Calculated properties

Formula  Symmetry  Method  Result
triclinic Al₇Ti₈NbN₁₆  P1̄, triclinic  DFT (r2SCAN)  volume of the unit cell 290.9 Å³; number of formula units Z 1
KInTe  Cmcm  DFT (r2SCAN)  unit cell volume 443.9 Å³; number of formula units Z 4
orthorhombic LaFeO3  Pnma  DFT (r2SCAN)  conventional cell volume (Z = 4) 242.8 Å³
orthorhombic RuCoNiAl₆  Imm2, orthorhombic  DFT (r2SCAN)  unit-cell volume (18 atoms) 278.1 Å³; volume per atom 15.45 Å³
α-cristobalite SiO₂  P4₁2₁2, tetragonal  DFT-PBE  volume of the conventional unit cell (12 atoms) 183.4 Å³
trigonal Nb₆CN₂  P312, trigonal  DFT-PBEsol  unit cell volume (Z = 1) 119.9 Å³
monoclinic SnPb₄HgSe₆  C2, monoclinic  DFT (r2SCAN)  unit cell volume (24 atoms) 679.8 Å³; volume per atom 28.33 Å³
triclinic Rb₃Li₄TlCo₆W₄O₂₂  P1, triclinic  r2SCAN+U  volume of the conventional unit cell (40 atoms) 649.6 Å³; volume per atom 16.24 Å³
Sc6Al2CN  Fm-3m  DFT-PBE  unit-cell volume (Z = 4) 709.9 Å³
monoclinic Cu₅Zn₂O₇  C2/m, monoclinic  DFT-PBEsol  cell volume (28 atoms) 260.1 Å³
hexagonal NbB₄  P6₃/mmc, hexagonal  hybrid DFT (HSE06)  unit cell volume 86.79 Å³; number of formula units Z 2
monoclinic Ti₂Ta₂Nb₂C₃  C2/m, monoclinic  DFT-PBEsol  volume of the unit cell 241.1 Å³; number of atoms in the cell 18
dolomite CaMg(CO3)2  R-3  vdW-DF-cx  unit cell volume (hexagonal axes) 321.0 Å³; number of formula units Z 3; volume per atom 10.70 Å³
trigonal In₃NPAs  P3m1, trigonal  DFT-PBEsol  volume of the conventional unit cell 136.4 Å³; number of atoms in the cell 6
tetragonal Li₂Ni₅MnO₈  P4₂/mmc, tetragonal  r2SCAN+U  cell volume V (32 atoms) 285.4 Å³
monoclinic BiGa₂Al(BO₃)₄  C2, monoclinic  DFT (r2SCAN)  conventional cell volume (Z = 2) 383.6 Å³; volume per atom 9.590 Å³
Ca2Co3Au  R-3m  AM05  unit cell volume (hexagonal axes, 18 atoms) 291.3 Å³
Cu2CdI4  P-42m  hybrid DFT (HSE06)  conventional cell volume (Z = 1) 240.5 Å³
Cr3Si-type Nb₃Si  -  DFT-PBEsol  volume of the unit cell 129.3 Å³; number of atoms in the cell 8; volume per atom 16.17 Å³
monoclinic Zr₈C₂N  C2/m, monoclinic  DFT (r2SCAN)  conventional cell volume (22 atoms) 401.7 Å³
monoclinic RbF·H₂O  Cm, monoclinic  r2SCAN+rVV10  unit cell volume 140.7 Å³; number of atoms in the cell 10
tetragonal LuNbO₄  P4̄m2, tetragonal  DFT-PBEsol  volume of the conventional unit cell (6 atoms) 65.08 Å³
orthorhombic Ta₄IrRhCo₂  Amm2, orthorhombic  DFT (r2SCAN)  cell volume V (Z = 2) 241.8 Å³; volume per atom 15.11 Å³
tetragonal Cs₂CaCl₂I₂  I4/mmm, tetragonal  DFT-PBEsol  unit cell volume (14 atoms) 550.5 Å³; volume per atom 39.32 Å³